Formula; Symmetry; Case; Functional; Result
rhombohedral Ti₃O; R3̄c; -; PBEsol+DMFT; "max. long-lived d moment (PM state) 0.124 μ_B; largest instantaneous d-shell magnetic moment 1.623 μ_B; quasiparticle mass renormalisation 1.244"
PdAl2; Fm-3m; Sc substituting for Al, 1 in 16; r²SCAN-L; density of states within about 0.4 eV of the Fermi energy 0.423 states/eV per atom
tetragonal KAg₂CuO₂; I4/mmm; -; DFT (LDA); density of states within about 0.2 eV of the Fermi energy 0.136 states/eV per atom
Pd12Ga3Sb; P4/mmm; -; DFT-r2SCAN; "electron occupation of the 5s subshell per antimony atom 1.6; Sb 5s-band center vs. EF (occupied states) -9.73 eV; electron occupation of the 5p subshell per antimony atom 3.0; Sb 5p-band center vs. EF (occupied states) -4.90 eV"